First-principles data

Formula  Symmetry  System  Method  Result
BaAg$_{2}$S$_{2}$  P$\bar{3}$m1  element: Ag  PBEsol, harmonic, at constant volume  harmonic heat capacity at 298 K by PBEsol 119.5 J/(mol K)
Rb$_{2}$NiBr$_{6}$  Fm$\bar{3}$m  -  PBEsol, quasi-harmonic to first order, at constant pressure, with the electrons' part, if any  heat capacity at constant pressure at 300 K by PBEsol 233.1 J/(mol K)
NaLuSiO4  Pnma  -  r²SCAN, quasi-harmonic to first order, at constant pressure, with the electrons' part, if any  heat capacity at constant pressure at 300 K by r2SCAN 127.4 J/(mol K)
BaCuVSe$_{4}$  I$\bar{4}$  element: Ba  a learned potential, harmonic, at constant volume, on a structure that the potential relaxed and DFT didn't  harmonic heat capacity at 298 K by a learned potential 163.8 J/(mol K)